Computed values

r2SCAN predicts that Pt₃Ni₃Zr₄Hf₂Ge₆ in P4̄m2, no. 115 has a unit cell volume of 325.8 Å³ and a number of formula units Z of 1.